First-principles data

When CaFe4B4 (P42/n) is calculated with DFT (r2SCAN), the resistivity–mean free path product along the worst axis is 177 ×10⁻¹⁶ Ω m².

When marcasite FeS2 (Pnnm) is calculated with DFT (r2SCAN), the max. polar LO freq. is 456 cm-1.

We ran DFT (r2SCAN) on the (110) facet of Nb$_2$B$_3$ (Cmcm) (outermost layer Nb, subsurface Nb and B) and found that its average surface stress (f$_{xx}$ + f$_{yy}$)/2 (positive in tension) is 2.5 N/m.

We ran mBEEF on In2Ga2STe5 (Cm) (+4.5% biaxial strain in the (100) plane) and found that its theoretical smallest valence-to-conduction band gap at the same k-point is 0.521 eV.

When Hf$_3$Fe$_8$Sn (R3m) is calculated with DFT (r2SCAN), the magnitude of the Hf spin magnetic moment with spin-orbit coupling is 0.57 μB, the magnitude of the Fe spin magnetic moment with spin-orbit coupling is 2.49 μB and the total spin magnetic moment with spin-orbit coupling is 16.01 μB per formula unit.

We ran DFT (r2SCAN) on Sr$_2$Ru$_2$CP$_2$ (C2/m) and found that its real relative permittivity (n² − k²) at 633 nm is 4.7 and its absorptive part ε$_2$ of the complex permittivity for 633 nm light is 13.

We ran DFT (r2SCAN) on Mo$_2$Si (I4/mcm) and found that its main component V$_{zz}$ of the EFG tensor at Mo is 4.30 ×10²¹ V/m², its asymmetry parameter η of the Mo EFG tensor is 0.92, its Mo quadrupolar coupling magnitude is 2.29 MHz, its position of the highest-frequency peak in the molybdenum NQR spectrum is 0.613 MHz, its main component V$_{zz}$ of the EFG tensor at Si is 3.52 ×10²¹ V/m² and its asymmetry parameter η of the Si EFG tensor is 0.00.

When BaTm2S4 (Pnma) is calculated with r2SCAN and r2SCAN+rVV10, the static relative permittivity is 13.7.

When CrFe$_3$Rh$_{12}$ (P4/mmm) is calculated with DFT (r2SCAN), the magnetic moment at the Cr site is -2.60 μB.

When Sr$_2$LaSbO$_6$ (P2$_1$/c) (evaluated at temperature T = 600 K) is calculated with DFT (r2SCAN), the third-order force as a percentage of the second-order force for classical thermal displacements is 21, the % of heat-carrying phonon scattering from 4ph processes is 20 and the coherences' conductivity κ$_C$ as a percentage of total lattice thermal conductivity is 40.

When K$_2$PaU$_2$Se$_6$ (C2/m) is calculated with hybrid DFT (HSE06), the theoretical band gap E$_g$ is 0.96 eV.

We ran DFT (PBEsol) on YSc$_4$Ir$_5$ (P4/mmm) (+2.4% biaxial strain parallel to (001)) and found that its mean atomic volume is 17.2 Å3/atom.